DFT results

Compound; Method; Remark; Lattice vibrational entropy at 300 K [k_B per atom]; Zero-point energy [meV/atom]
amorphous Ta44Ti30Si21La5 oxide; r2SCAN+rVV10; a learned potential made the glass; 2.21; 78.5